Calculated properties

crystal & symmetry & case & functional & result \\
\hline
CaGeTe2 & #166 & external pressure of 2 GPa & r2SCAN & frequency of the lowest Γ-point optical mode (negative values denote imaginary frequencies) 61.97 cm-1; ⟨ε_∞⟩ 12.24; mean long-wavelength refractive index 3.499 \\
γ′-Ni3Al & Pm-3m & -0.8% biaxial strain in the (001) plane & r2SCAN & frequency of the lowest Γ-point optical mode (negative values denote imaginary frequencies) 219.5 cm-1 \\